Calculated properties

Cd4HgSeTe4 [Imm2] | PBEsol (remark: doubtful: the gap is so narrow that the bands may be inverted) | directional harmonic mean hole mass ⟨1/m_h*⟩⁻¹ 0.093 m_0
thortveitite-type Mn2P2O7 [C2/m] | r2SCAN+U | number of 3d electrons per manganese atom in filled states 5.2 | VBM-referenced center of mass of the occupied Mn 3d partial DOS -2.04 eV | number of 3p electrons per phosphorus atom in filled states 1.1 | VBM-referenced center of mass of the occupied P 3p partial DOS -6.64 eV | number of 2p electrons per oxygen atom in filled states 5.1 | VBM-referenced center of mass of the occupied O 2p partial DOS -4.20 eV
barium vanadium oxide (BaVO3) [P1], neutral Vac_Ba, Wyckoff 1a, (x, y, z) = (0.33, 0.33, 0.79), Ba-rich chemical potentials | r2SCAN+U | formation energy 5.42 eV
V4FeRu [P4/mmm] | r²SCAN | mean imaginary dielectric constant ε₂ due to interband transitions at wavelengths of 800 to 2500 nm 50
Si(111) covered by TiAl3 | r2SCAN with HSE06 band edges (remark: this method failed its lab check) | barrier height Φ_Bn 0.50 eV | barrier height Φ_Bp 0.62 eV
barium silver tin selenide (BaAg2SnSe4) [Ama2] | r²SCAN | magnetic moment per atom 0.00 μ_B/atom
As2Ga3In2P3 [Cm], Cd_Ga (site 2 of 3), 1 of 9 replaced | OFR2 (remark: doubtful) | energy of substitution 0.91 eV
TiNbI6 [C2/m] | r2SCAN+U+rVV10 | number of 3d electrons per titanium atom in filled states 2.6 | VBM-referenced center of mass of the occupied Ti 3d partial DOS -2.57 eV | number of 4d electrons per niobium atom in filled states 4.0 | VBM-referenced center of mass of the occupied Nb 4d partial DOS -2.72 eV | number of 5p electrons per iodine atom in filled states 5.2 | VBM-referenced center of mass of the occupied I 5p partial DOS -3.06 eV